Computed values

formula & space group & system & theory & remark & adsorption energy of CH3 by RPBE [eV] \\
\hline
Ba2Ru3O10 & C2/m & (001) surface & RPBE & relaxed again into space group P-1 & 0.45 \\